Task: estimate the DFT-r2SCAN result for Br6InNa2Sc in R3.
Answer: unit cell volume (hexagonal axes, 30 atoms) 951.4 Å³

Task: estimate the DFT-r2SCAN result for SrPtIn6 in P4/mmm.
Answer: unit cell volume (Z = 1) 207.5 Å³

Q: What does DFT-r2SCAN give for double perovskite Ba2CoO6W?
A: The volume of the conventional unit cell (Z = 4) is 532.0 Å³.

Task: estimate the r2SCAN+rVV10 result for ZnBe2Se3 in Cc.
Answer: unit cell volume 448.8 Å³ and number of atoms in the cell 24